DFT results

Holes in barium calcium palladium oxide Ba2CaPd3O6 in Fmmm was studied in HSE06 + SOC, where its (PF/τ)_max (300 K) equals 9.9 ×10¹⁰ W/(m K² s), its (PF/τ)_max (600 K) equals 10 ×10¹⁰ W/(m K² s) and its (PF/τ)_max (900 K) equals 9.1 ×10¹⁰ W/(m K² s).

Within r2SCAN+U, elpasolite FeNaRb2F6 is found to have an average Bader charge of Rb of 0.91 e, an average Bader charge of Na of 0.90 e, an average Bader charge of Fe of 2.12 e and an average Bader charge of F of -0.81 e.